Simulation summary

## CaLaZnSi3 in Fmmm
r2SCAN meta-GGA results
Ca 3d partial density of states at the Fermi level per eV per Ca atom: 0.40
La 5d partial density of states at the Fermi level per eV per La atom: 0.56
La 4f partial density of states at the Fermi level per eV per La atom: 0.11
Zn 3d partial density of states at the Fermi level per eV per Zn atom: 0.012
Si 3p partial density of states at the Fermi level per eV per Si atom: 0.16